compound	space group	theory	n-type DOS effective mass [mₑ]	N_C (300 K) [cm⁻³]	gap to the next-higher conduction band in the same spin channel [eV]	effective mass of holes [mₑ]	effective hole mass for density of states calculations [mₑ]	valence band effective density of states N_v at 300 K [cm⁻³]
F2 La2 Ni1 O3	Cccm	r2SCAN+U	5.0	2.8e+20	0.44	1.4	2.6	1.1e+20